We ran AM05 on ThCr2Si2-type Co₂LaP₂ and found that its theoretical band gap is 0.00 eV. As measured, Co2LaP2 (I4/mmm) has a band gap of 0 eV (a metal, no gap).
We ran HSE06 on Mo₅Ge₃ (molybdenum germanide) in I4/mcm, #140 (shear strain of +0.75% between the [100] and [001] directions) and found that its theoretical band gap is 0.00 eV. In the lab, unstrained Mo5Ge3 (I4/mcm) shows a band gap of 0 eV (metallic, no gap).